Simulation summary

Ca2Rh4GeSb3 [No. 115] by DFT (r2SCAN) → C_abs/V of a small sphere in water (400–700 nm) 28 μm²/μm³, C_abs/V of a small sphere in water (700–1350 nm) 6.0 μm²/μm³
Sc3IrPd2 [P4/mmm] by DFT (r2SCAN) → C_abs/V of a small sphere in water (400–700 nm) 26 μm²/μm³, C_abs/V of a small sphere in water (700–1350 nm) 6.6 μm²/μm³
ScCo2RhC [No. 123] by DFT (r2SCAN) → C_abs/V of a small sphere in water (400–700 nm) 12 μm²/μm³, C_abs/V of a small sphere in water (700–1350 nm) 3.8 μm²/μm³
Sc5MgRh4 [No. 123] by DFT (r2SCAN) → C_abs/V of a small sphere in water (400–700 nm) 23 μm²/μm³, C_abs/V of a small sphere in water (700–1350 nm) 6.5 μm²/μm³
CaLaNi4 [F-43m] by DFT (r2SCAN) → C_abs/V of a small sphere in water (400–700 nm) 16 μm²/μm³, C_abs/V of a small sphere in water (700–1350 nm) 4.3 μm²/μm³
Cs2HgCl [Cmcm] by r2SCAN+rVV10 → C_abs/V of a small sphere in water (400–700 nm) 12 μm²/μm³, C_abs/V of a small sphere in water (700–1350 nm) 24 μm²/μm³
La3AcH8 [No. 221] by DFT (r2SCAN) → C_abs/V of a small sphere in water (400–700 nm) 24 μm²/μm³, C_abs/V of a small sphere in water (700–1350 nm) 20 μm²/μm³
Mg3CoAl3Si2 [No. 189] by DFT (r2SCAN) → C_abs/V of a small sphere in water (400–700 nm) 7.6 μm²/μm³, C_abs/V of a small sphere in water (700–1350 nm) 2.7 μm²/μm³
Ca2Zn [No. 139] by DFT (r2SCAN) → C_abs/V of a small sphere in water (400–700 nm) 55 μm²/μm³, C_abs/V of a small sphere in water (700–1350 nm) 5.6 μm²/μm³
Zr6CuP2 [No. 189] by DFT (r2SCAN) → C_abs/V of a small sphere in water (400–700 nm) 15 μm²/μm³, C_abs/V of a small sphere in water (700–1350 nm) 4.4 μm²/μm³
B33 HfPt by DFT (r2SCAN) → C_abs/V of a small sphere in water (400–700 nm) 16 μm²/μm³, C_abs/V of a small sphere in water (700–1350 nm) 5.3 μm²/μm³
Sc4InS2 [No. 63] by DFT (r2SCAN) → C_abs/V of a small sphere in water (400–700 nm) 22 μm²/μm³, C_abs/V of a small sphere in water (700–1350 nm) 7.5 μm²/μm³
Ta4Cr3Fe [No. 47] by DFT (r2SCAN) → C_abs/V of a small sphere in water (400–700 nm) 8.5 μm²/μm³, C_abs/V of a small sphere in water (700–1350 nm) 5.0 μm²/μm³
V2PtC [R-3m] by DFT (r2SCAN) → C_abs/V of a small sphere in water (400–700 nm) 12 μm²/μm³, C_abs/V of a small sphere in water (700–1350 nm) 4.1 μm²/μm³
Cu5ZnAl4 [No. 123] by DFT (r2SCAN) → C_abs/V of a small sphere in water (400–700 nm) 8.5 μm²/μm³, C_abs/V of a small sphere in water (700–1350 nm) 3.2 μm²/μm³
LaAg2Al4 [Cmmm] by DFT (r2SCAN) → C_abs/V of a small sphere in water (400–700 nm) 13 μm²/μm³, C_abs/V of a small sphere in water (700–1350 nm) 3.1 μm²/μm³
Bi2SbAs3 [No. 59] by r2SCAN+rVV10 → C_abs/V of a small sphere in water (400–700 nm) 3.4 μm²/μm³, C_abs/V of a small sphere in water (700–1350 nm) 0.90 μm²/μm³
Sr2Cu4Sb3As [P-4m2] by DFT (r2SCAN) → C_abs/V of a small sphere in water (400–700 nm) 13 μm²/μm³, C_abs/V of a small sphere in water (700–1350 nm) 11 μm²/μm³
Zn7Al [P-6m2] by DFT (r2SCAN) → C_abs/V of a small sphere in water (400–700 nm) 4.0 μm²/μm³, C_abs/V of a small sphere in water (700–1350 nm) 2.6 μm²/μm³
GaZr2Te4 [No. 10] by r2SCAN+rVV10 → C_abs/V of a small sphere in water (400–700 nm) 13 μm²/μm³, C_abs/V of a small sphere in water (700–1350 nm) 6.0 μm²/μm³
V2PtN [R-3m] by DFT (r2SCAN) → C_abs/V of a small sphere in water (400–700 nm) 13 μm²/μm³, C_abs/V of a small sphere in water (700–1350 nm) 3.7 μm²/μm³
Pt5CdGe [No. 123] by DFT (r2SCAN) → C_abs/V of a small sphere in water (400–700 nm) 14 μm²/μm³, C_abs/V of a small sphere in water (700–1350 nm) 4.5 μm²/μm³
Ba2Cu3As4 [No. 72] by DFT (r2SCAN) → C_abs/V of a small sphere in water (400–700 nm) 12 μm²/μm³, C_abs/V of a small sphere in water (700–1350 nm) 5.3 μm²/μm³
V5MoGe2 [P-4m2] by DFT (r2SCAN) → C_abs/V of a small sphere in water (400–700 nm) 9.7 μm²/μm³, C_abs/V of a small sphere in water (700–1350 nm) 3.3 μm²/μm³